First-principles data

Task: estimate the PBEsol result for ZrHf₄BN₄ (space group I4/m, tetragonal).
Answer: unit cell volume (20 atoms) 237.1 Å³ and volume per atom 11.86 Å³

Q: What does r2SCAN give for the praseodymium nickel germanide Pr₂Ni₃Ge₅ (space group Ibam, orthorhombic)?
A: The unit cell volume is 690.8 Å³ and the number of atoms in the cell is 40.

Task: estimate the r²SCAN+rVV10 result for VPtSbS₆ (space group P312, trigonal).
Answer: unit-cell volume (9 atoms) 187.1 Å³

Task: estimate the PET-OMat-S (machine-learned potential) result for Rh3Ga2S2 (space group R-3m).
Answer: unit cell volume (hexagonal axes, 21 atoms) 341.3 Å³

Task: estimate the r²SCAN+rVV10 result for TaCuRhZn (space group I-4m2).
Answer: cell volume V 112.4 Å³, number of atoms in the cell 8 and volume per atom 14.05 Å³

Task: estimate the LDA result for AlB₃N₂P₂ (space group P3m1, trigonal).
Answer: unit cell volume 77.58 Å³ and number of atoms in the cell 8

Task: estimate the LDA result for MnRu₂In₃ intermetallic (space group P4/mmm, tetragonal).
Answer: unit cell volume (Z = 1) 94.51 Å³ and volume per atom 15.75 Å³

Q: What does LDA give for SbCl5 (space group P21/c)?
A: The unit cell volume (48 atoms) is 1190 Å³ and the volume per atom is 24.79 Å³.

Q: What does PBE give for PtAg3 (space group P2/m)?
A: The cell volume (4 atoms) is 68.87 Å³ and the volume per atom is 17.22 Å³.

Q: What does r2SCAN give for the lead magnesium selenide Pb₅MgSe₆ (space group C2/m, monoclinic)?
A: The volume of the unit cell is 673.9 Å³ and the number of formula units Z is 2.

Task: estimate the HSE06 result for HgCd₃S₂Se₂ (space group R3m, rhombohedral).
Answer: volume of the conventional unit cell (hexagonal axes) 655.6 Å³, number of formula units Z 3 and volume per atom 27.32 Å³

Q: What does HSE06+D3 give for AlZn₂O₂N (space group Cmc2₁, orthorhombic)?
A: The volume of the conventional unit cell is 265.7 Å³ and the number of formula units Z is 4.

Q: What does HSE06+D3(BJ) give for the tungsten nitride W₂N₃ (space group P6₃/mmc, hexagonal)?
A: The volume of the unit cell (Z = 2) is 106.8 Å³.

Task: estimate the r²SCAN+rVV10 result for Lu₂Si₂O₇ (space group Fd3̄m, cubic).
Answer: unit-cell volume (88 atoms) 854.9 Å³ and volume per atom 9.715 Å³

Task: estimate the optB88-vdW result for the niobium titanium nitride NbTiN (space group P31m, trigonal).
Answer: conventional cell volume (9 atoms) 115.9 Å³

Task: estimate the PET-MAD-S 1.6 (machine-learned potential) result for the cadmium zinc telluride CdZn₃Te₄ (space group P4̄m2, tetragonal).
Answer: unit cell volume 240.7 Å³ and number of formula units Z 1